First-principles data

Sc₅Ru₄Pb [R3̄m, rhombohedral]
functional: r²SCAN
formation energy: -0.56 eV per atom